TiTaGe2 (space group P4/mmm)
functional: PBEsol
lowest zone-centre optic mode frequency (negative when imaginary): 52.94 cm⁻¹

half-Heusler TiCoAs (space group F-43m)
functional: PET-OMat-S+D3(BJ) (machine-learned potential)
lowest zone-centre optic mode frequency (negative when imaginary): 261.7 cm⁻¹
directionally averaged lattice thermal conductivity κ_L at 300 K: 31.79 W/mK
average κ_L at 300 K (isotopically pure): 32.48 W/mK

GaAs, sheet
functional: GFN1-xTB (tight binding)
lowest zone-centre optic mode frequency (negative when imaginary): -64.65 cm⁻¹

ordered In0.5Ga0.5N (space group R3m)
functional: PBEsol
lowest zone-centre optic mode frequency (negative when imaginary): 102.9 cm⁻¹
directionally averaged lattice thermal conductivity κ_L at 300 K: 70.81 W/mK
lattice thermal conductivity perpendicular to the c axis at 300 K: 75.47 W/mK
κ_ph ∥ c at 300 K: 61.48 W/mK
average κ_L at 300 K (isotopically pure): 74.38 W/mK